{"formula": "Pb2SSe", "sg": "P4/mmm, #123", "xc": "DFT (PBEsol)", "unit-cell volume [Å³]": 108.1, "number of formula units Z": 1}
{"formula": "RbTlO", "sg": "R3m", "xc": "DFT (PBEsol)", "unit cell volume (hexagonal axes) [Å³]": 213.0, "number of atoms in the cell": 9, "volume per atom [Å³]": 23.66}